ScPdZn (Cmcm), (001) surface, ending in Zn over ScPd
functional: r2SCAN
electron work function: 4.20 eV

ZrFeAl2 (P21/m)
functional: r2SCAN
ρλ along the worst axis: 70.6 ×10⁻¹⁶ Ω m²

Ag6Ga5 (C2/m)
functional: r2SCAN
mean Bader basin volume V_Bader of Ag: 18.7 Å^3
mean Bader basin volume V_Bader of Ga: 16.2 Å^3

TcTeS (F-43m)
functional: HSE06
calculated energy gap: 0.25 eV